When Cr2CCl2 (space group P-3m1) (transition: Néel) is calculated with PBE force theorem, Monte Carlo, the force-theorem Neel temperature is 1090 K. When Fe2Ga9 (space group I4/mmm, no. 139) (transition: Néel) is calculated with PBE force theorem, Monte Carlo, the force-theorem Neel temperature is 237 K. When Ti2Mn4Au3 (space group P4/nmm, no. 129) (transition: Néel) is calculated with PBE force theorem, Monte Carlo, the force-theorem Neel temperature is 1131 K. When RbNiPdF5 (space group Amm2) (transition: Néel) is calculated with PBE force theorem, Monte Carlo, the force-theorem Neel temperature is 374 K.